Sr2Au3In2 [Cmcm, orthorhombic] / r²SCAN / volume of the unit cell: 723.0 Å³ / number of atoms in the cell: 28 / volume per atom: 25.82 Å³
Zr2CN [I41/amd] / PET-OMat-S (machine-learned potential) / conventional cell volume (Z = 4): 201.6 Å³ / volume per atom: 12.60 Å³
ZrNbSn2Te8 [Pm] / rev-vdW-DF2 / unit cell volume (12 atoms): 372.1 Å³
cupric oxide [P63mc, hexagonal] / r²SCAN / volume of the unit cell: 44.52 Å³ / number of atoms in the cell: 4
Li6PS5Cl [F-43m, cubic] / GGA-PBEsol / cell volume V: 1045 Å³ / number of atoms in the cell: 52 / volume per atom: 20.10 Å³
SiSn [P63mc, hexagonal] / LDA / volume of the conventional unit cell: 104.9 Å³ / number of formula units Z: 2
CrNbC2 [P-6m2] / PET-OMat-S (machine-learned potential) / volume of the unit cell (Z = 1): 39.95 Å³
AuGaPAs [R3m, rhombohedral] / PET-MAD-S 1.6 (machine-learned potential) / unit cell volume (hexagonal axes, 12 atoms): 263.7 Å³
KCu2S2 [I4/mmm, tetragonal] / r2SCAN+rVV10 / volume of the conventional unit cell (10 atoms): 186.8 Å³
magnesium chromate [Cmcm, orthorhombic] / GGA-PBE / conventional cell volume: 303.8 Å³ / number of atoms in the cell: 24 / volume per atom: 12.66 Å³
Mo2TaNbAs6 [Cm] / PET-MAD-S 1.6 (machine-learned potential) / cell volume V (20 atoms): 370.4 Å³
hexagonal lanthanum bromide [P63/m, hexagonal] / r2SCAN+rVV10 / unit cell volume (Z = 2): 247.6 Å³ / volume per atom: 30.95 Å³